When o-Ni4B3 is calculated with r²SCAN, the mass density is 7.72 g/cc, the energy relative to the most stable decomposition products is -19 meV atom⁻¹, the cohesive energy is 5.59 eV per atom and the electronic density of states at the Fermi level N(EF) is 0.39 per eV per atom. In experiments on Ni4B3 (Pnma), the density is 7.55 g/cm³ (o-Ni4B3, orthorhombic). We ran r²SCAN on AlSc3O6 (space group R-3) and found that its mass density is 3.90 g/cc, its energy relative to the most stable decomposition products is -1 meV atom⁻¹ and its cohesive energy is 6.99 eV per atom. When Ti4ZrN6 (space group Cmcm) is calculated with r²SCAN, the mass density is 5.48 g/cc, the energy relative to the most stable decomposition products is 0 meV atom⁻¹, the cohesive energy is 6.66 eV per atom and the electronic density of states at the Fermi level N(EF) is 0.35 per eV per atom. We ran r²SCAN on AgYSrSSe2 (space group Cmcm) and found that its mass density is 5.330 g/cc, its nearest-neighbor distance averaged over all atoms is 2.691 Å, its lattice parameter a is 4.160 Å, its unit-cell parameter b is 13.65 Å, its lattice constant c is 10.41 Å and its mean bond length between the Sr site and its 11 nearest neighbours is 3.399 Å. We ran r²SCAN on Hf6CO2 (space group P-31m) and found that its mass density is 13.22 g/cc, its nearest-neighbor distance averaged over all atoms is 2.250 Å, its lattice parameter a is 5.608 Å, its lattice constant c is 5.142 Å and its mean bond length between the Hf site and its 3 nearest neighbours is 2.271 Å. When CrSrBaO4 (space group P21/m) is calculated with r2SCAN+U, the mass density is 4.77 g/cc. When Co5Ir (space group P-62m) is calculated with r²SCAN, the mass density is 11.81 g/cc, the cohesive energy is 5.11 eV per atom and the electronic density of states at the Fermi level N(EF) is 0.74 per eV per atom. When ZrSeS (space group P-31m) is calculated with r2SCAN+rVV10, the mass density is 4.59 g/cc, the energy relative to the most stable decomposition products is 34 meV atom⁻¹ and the cohesive energy is 5.55 eV per atom. When CaFe2O4-type La2BaO4 is calculated with r²SCAN, the mass density is 6.34 g/cc, the energy relative to the most stable decomposition products is -13 meV atom⁻¹ and the cohesive energy is 6.47 eV per atom. We ran r²SCAN on AlCdZnRh4Ti (space group P4/mmm) (1:1 superlattice) and found that its mass density is 9.601 g/cc, its nearest-neighbor distance averaged over all atoms is 2.639 Å, its lattice parameter a is 4.309 Å, its lattice constant c is 6.189 Å, its average nearest-neighbor distance around Zn (CN = 8) is 2.625 Å and its average nearest-neighbor distance around Cd (CN = 8) is 2.681 Å. When monoclinic Mo2HfO8 (space group C2/c) is calculated with r2SCAN+rVV10, the mass density is 5.92 g/cc, the energy relative to the most stable decomposition products is -3 meV atom⁻¹ and the cohesive energy is 6.34 eV per atom. When RhMo5Nb6 (space group Immm) is calculated with r²SCAN, the mass density is 9.54 g/cc, the energy relative to the most stable decomposition products is -11 meV atom⁻¹, the cohesive energy is 6.22 eV per atom and the electronic density of states at the Fermi level N(EF) is 0.55 per eV per atom. When amorphous aluminum sodium silicon oxide (Al0.64Na0.26Si0.1O1.29) is calculated with r2SCAN+rVV10 (remark: a learned potential made the glass), the ρ is 2.755 g/cc, the modulus of elasticity in tension is 95.492 GPa, the mean number of nearest neighbours around a cation is 4.573, the avg. bond length is 1.983 Å and the E_form is -2.997 eV per atom. When Sc2Ba2O5 (space group Pbam) is calculated with r²SCAN, the mass density is 5.24 g/cc, the energy relative to the most stable decomposition products is 18 meV atom⁻¹ and the cohesive energy is 6.35 eV per atom. When CoCu2Al3 (space group P-3m1) is calculated with r²SCAN, the mass density is 6.018 g/cc, the nearest-neighbor distance averaged over all atoms is 2.470 Å, the lattice parameter a is 4.094 Å, the lattice constant c is 5.074 Å and the mean bond length between the Co site and its 8 nearest neighbours is 2.510 Å. We ran r²SCAN on Cu2Ca2Te3 (space group P-1) and found that its mass density is 5.17 g/cc, its energy relative to the most stable decomposition products is 29 meV atom⁻¹ and its cohesive energy is 3.78 eV per atom.